Task: estimate the r²SCAN result for orthorhombic CaGa (space group Cmcm).
Answer: highest phonon frequency 214 cm-1, mean phonon frequency 135 cm-1, Debye temperature of the mean phonon frequency 259 K, widest phonon gap 0 cm-1, zero point energy 25.1 meV/atom and isochoric specific heat at 298 K 0.437 J/(g K)

Task: estimate the r2SCAN+SOC result for monoclinic Sr6Cu(CN2)2N3 (space group P21/c) (remark: The undoped crystal's own electrons and holes change the coefficient by 10 μV/K or more up to 10¹⁸ per cm³ at 900 K, and the second set's often at heavier doping and lower temperature too. Those values hang on the gap, and on giving electrons and holes the same relaxation time. r2SCAN usually makes a gap too narrow. HSE06 gives these bands a gap of 2.31 eV; The holes are so heavy that they may hop rather than move in bands, which the calculation assumes).
Answer: undoped conductivity over relaxation time (900 K) 0.0014 ×10¹⁸ per Ω m s

Task: estimate the r²SCAN result for Sr3Ca4Sn3N2 (space group Cmmm) (remark: metallic, and in good metals electrons carry most of the heat).
Answer: bulk over shear modulus 1.27, longitudinal sound speed 4.74 km/s, transverse sound speed 2.94 km/s, mean sound speed 3.24 km/s, Debye temperature 325 K and minimum lattice thermal conductivity 0.67 W/(m K)

Task: estimate the r2SCAN+U result for tetragonal MnSnO4 (space group I41md).
Answer: nearest neighbours (Mn–O) 1.87 Å and nearest neighbours (Sn–O) 2.01 Å

Task: estimate the r²SCAN result for hexagonal MgZrAl (space group P-62m).
Answer: states at the Fermi level 0.58 per eV per atom

Task: estimate the HSE06+D3(BJ) result for trigonal HfTiPtS6 (space group P3m1).
Answer: calculated band gap 0.97 eV

Q: What does r²SCAN give for orthorhombic SrTa2F11 (space group Ibam)?
A: The mean Bader basin volume (Sr) is 16.2 Å³, the mean Bader basin volume (Ta) is 9.6 Å³ and the mean Bader basin volume (F) is 14.8 Å³.

Task: estimate the HSE result for SrCu2GeSi (space group I4mm) (on the lattice of SrAg2GeSi).
Answer: calculated band gap 0.00 eV

Task: estimate the r²SCAN result for the (1 0 0) cubic LaRhSi surface (space group P213) (Si termination above La).
Answer: surface energy 1.46 J/m2

Q: What does r²SCAN give for tetragonal LaZrGe (space group I4/mmm)?
A: The electrons per atom (filled shells, Ge 4s) is 1.4, the band centre from the Fermi level (filled shells, Ge 4s) is -8.16 eV, the electrons per atom (filled shells, Ge 4p) is 3.1 and the band centre from the Fermi level (filled shells, Ge 4p) is -2.00 eV.

Q: What does r²SCAN give for orthorhombic Ba12MgAu5 (space group Immm)?
A: The calculated band gap with spin-orbit coupling is 0.00 eV.

Q: What does r2SCAN+rVV10 give for Sr4Rh (space group Cmce)?
A: The unscreened plasma energy of free electrons is 2.58 eV, the least unscreened plasma energy over polarisations is 2.50 eV, the lowest plasmon is 5.48 eV, the plasmonic quality −ε1/ε2 at 633 nm is 0.63, the sunlight absorbed by an opaque piece is 41 % and the daylight through a 10 nm film is 50 %.

Q: What does DD-RSH-CAM give for Te on the Bi site in tellurobismuthite (Bi2Te3)?
A: The transition level above valence band (+1/-1) is 0.46 eV and the transition level below conduction band (+1/-1) is 0.26 eV.

Q: What does HSE06+SOC give for valence-band holes in tetragonal Na3PaF8 (space group I4/mmm)?
A: The Seebeck coefficient at 300 K (doping 1e+18 per cm³) is 732 μV/K, the Seebeck coefficient at 300 K (doping 1e+19 per cm³) is 534 μV/K, the Seebeck coefficient at 300 K (doping 1e+20 per cm³) is 340 μV/K and the Seebeck coefficient at 300 K (doping 1e+21 per cm³) is 170 μV/K.

Q: What does r2SCAN+rVV10 give for orthorhombic KCe2S6 (space group Immm)?
A: The net magnetic moment is 0.11 μB/atom.

Q: What does r²SCAN give for delafossite CuScO2 (space group R-3m) (at 600 K)?
A: The lattice thermal conductivity (a) is 8.3 W/(m K), the lattice thermal conductivity (b) is 8.3 W/(m K) and the lattice thermal conductivity (c) is 12 W/(m K).